Calculated properties

Calculations on V₂Fe₃Ni₄ (C2/m, no. 12) with PBEsol+DMFT yield a Sommerfeld coefficient γ of 73.809 mJ/(mol K²).
With PBEsol+DMFT, we obtain for CrPt (Pmma, no. 51) (at the lattice parameters of VPt) a Sommerfeld coefficient γ of 16.710 mJ/(mol K²).
Calculations on Ba₂NiAl (R3m, no. 160) with PBEsol+DMFT yield a Sommerfeld coefficient γ of 11.304 mJ/(mol K²).
With PBEsol+DMFT, we obtain for W₂VSnTe₈ (P3m1, no. 156) a Sommerfeld coefficient γ of 25.25 mJ/(mol K²).
With PBEsol+DMFT, we obtain for alpha-Ti (P63/mmc) a Sommerfeld coefficient γ of 2.621 mJ/(mol K²). Experimentally, it has a Sommerfeld coefficient of 3.3 mJ/(mol K²) (low temperature).
With PBEsol+DMFT, we obtain for VRe (Pm3̄m, no. 221) a Sommerfeld coefficient γ of 2.816 mJ/(mol K²).
With PBEsol+DMFT, we obtain for NbCdCl₄ (C2/m, no. 12) a Sommerfeld coefficient γ of 4.842 mJ/(mol K²).
Calculations on CoCu₂Al₂ (I4/mmm, no. 139) with PBEsol+DMFT yield a Sommerfeld coefficient γ of 42.980 mJ/(mol K²).
Calculations on VSe₂ (R3̄m, no. 166) with PBEsol+DMFT yield a Sommerfeld coefficient γ of 12.744 mJ/(mol K²).
Calculations on FeIr₆Cu (P4/mmm, no. 123) (-3.6% axial strain in the [110] direction) with PBEsol+DMFT yield a Sommerfeld coefficient γ of 32.616 mJ/(mol K²).
With PBEsol+DMFT, we obtain for TbNi₄Au (F4̄3m, no. 216) a Sommerfeld coefficient γ of 26.400 mJ/(mol K²).
With PBEsol+DMFT, we obtain for HfZrVS₆ (R3, no. 146) a Sommerfeld coefficient γ of 50.256 mJ/(mol K²).
With PBEsol+DMFT, we obtain for Zr₄CoAg₃ (P4/mmm, no. 123) a Sommerfeld coefficient γ of 29.368 mJ/(mol K²).
Calculations on LaCoP (I4₁md, no. 109) (-1.6% (001) biaxial strain) with PBEsol+DMFT yield a Sommerfeld coefficient γ of 10.764 mJ/(mol K²).
Calculations on Ba₂CoGa (R3m, no. 160) with PBEsol+DMFT yield a Sommerfeld coefficient γ of 11.332 mJ/(mol K²).
With PBEsol+DMFT, we obtain for NiAuPd₃Al (P6̄m2, no. 187) a Sommerfeld coefficient γ of 6.954 mJ/(mol K²).
With PBEsol+DMFT, we obtain for 1T-NbTe₂ (P3̄m1, no. 164) a Sommerfeld coefficient γ of 5.817 mJ/(mol K²). In experiments on NbTe2 (C2/m), the Sommerfeld coefficient is 3 mJ/(mol K²).
With PBEsol+DMFT, we obtain for W3Mo4 (Fmm2) (+0.8% uniaxial strain along [001]) a Sommerfeld coefficient γ of 9.730 mJ/(mol K²).
Calculations on TiCr₂O₆ (P3̄1m, no. 162) with PBEsol+DMFT yield a Sommerfeld coefficient γ of 86.265 mJ/(mol K²).
Calculations on ZrTiPd (P4/nmm, no. 129) with PBEsol+DMFT yield a Sommerfeld coefficient γ of 7.890 mJ/(mol K²).
Calculations on Zr2PtNi2 (P4/mbm) with PBEsol+DMFT yield a Sommerfeld coefficient γ of 9.445 mJ/(mol K²).
With PBEsol+DMFT, we obtain for V₂Sn₃S₃Se₇ (P3m1, no. 156) (at the lattice parameters of V₂Pt₃S₃Se₇) a Sommerfeld coefficient γ of 80.85 mJ/(mol K²).
With PBEsol+DMFT, we obtain for L12 Fe₃Ge a Sommerfeld coefficient γ of 137.52 mJ/(mol K²).
Calculations on Nb₃Cu₂AuZn₆ (Cmmm, no. 65) with PBEsol+DMFT yield a Sommerfeld coefficient γ of 11.21 mJ/(mol K²).
Calculations on La₂Ni₄AsPN₂ (Amm2, no. 38) with PBEsol+DMFT yield a Sommerfeld coefficient γ of 20.49 mJ/(mol K²).
With PBEsol+DMFT, we obtain for V5S4 (I4/m) a Sommerfeld coefficient γ of 17.361 mJ/(mol K²).
With PBEsol+DMFT, we obtain for NiIr₇ (Fm3̄m, no. 225) a Sommerfeld coefficient γ of 41.840 mJ/(mol K²).
With PBEsol+DMFT, we obtain for Zr₆MoSn (Pm3̄, no. 200) a Sommerfeld coefficient γ of 28.584 mJ/(mol K²).
With PBEsol+DMFT, we obtain for Nb₃CrC₄ (Pm3̄m, no. 221) (-2% (001) biaxial strain) a Sommerfeld coefficient γ of 27.680 mJ/(mol K²).
Calculations on CoMgSb (F4̄3m, no. 216) with PBEsol+DMFT yield a Sommerfeld coefficient γ of 9.987 mJ/(mol K²).
With PBEsol+DMFT, we obtain for ScZrCoZn (P4mm, no. 99) (+1.5% [001]/[100] shear strain) a Sommerfeld coefficient γ of 14.400 mJ/(mol K²).
With PBEsol+DMFT, we obtain for TaTiVSi6 (Fmm2) a Sommerfeld coefficient γ of 10.278 mJ/(mol K²).